With r²SCAN with HSE06 band edges, we obtain for Cl on O's site in MgZnO2 (P3m1) (site 1a at 0 0 0.61) a transition level ε(+/0) measured from the VBM of 3.46 eV and a donor ionization energy (+/0) of 0.08 eV. With r2SCAN, we obtain for the complex formed by indium incorporated on the hafnium sublattice and sulfur incorporated on the oxygen sublattice in monoclinic HfO2 (P21/c) (remark: a level of In_Hf–S_O may be missing) a transition level ε(3+/+) measured from the VBM of 1.01 eV and a transition level ε(+/-) measured from the VBM of 1.39 eV. With r²SCAN with HSE06 band edges, we obtain for O vacancy in Ba2TiSi2O8 (P4bm) (site 2a at 0 0 0.78) (remark: further charges may be stable) a transition level ε(2+/+) measured from the VBM of 3.96 eV, a transition level ε(2+/+) measured down from the CBM of 1.89 eV, a transition level ε(+/0) measured from the VBM of 4.88 eV and a donor ionization energy (+/0) of 0.96 eV. Calculations on O vacancy in Ca2BiO2(AsO4) (Cmc21) (site 8b at 0.15 0.5 0.75) with DD-RSH-CAM yield a transition level ε(2+/0) measured from the VBM of 3.15 eV and a transition level ε(2+/0) measured down from the CBM of 2.66 eV.